PBEsol+DMFT predicts that BaRhCoP2 [I-4m2] has a Sommerfeld coefficient γ of 15.970 mJ/(mol K²).